| Crystal | Theory | Interface energy per unit area [J/m^2] |
|---|---|---|
| Sc2Pt on InAs(001) | r2SCAN | -0.66 |
| Ta₂Si/H-terminated diamond(100) contact | r2SCAN | 3.05 |
| NiSi/Si(110) contact, with Pd segregation | r2SCAN | 0.95 |
| RhBi/Ge(100) contact | r2SCAN | 0.26 |
| GdSi/Ge(100) contact | r2SCAN | -0.13 |
| Hf₂Ni/AlSb(001) contact | r2SCAN | 0.23 |
| Na/SiGe(100) contact | r2SCAN | -0.08 |
| Pd₂Si/AlGaAs₂(110) contact | r2SCAN | 1.01 |
| HfNi₂Si₂/AlSb(001) contact | r2SCAN | 1.14 |
| V₂H/α-Ga₂O₃(11-20) contact | r2SCAN | -2.01 |
| Pd/AlN(10-10) contact | r2SCAN | 2.14 |
| TaNi₃/AlGaAs₂(001) contact | r2SCAN | 1.20 |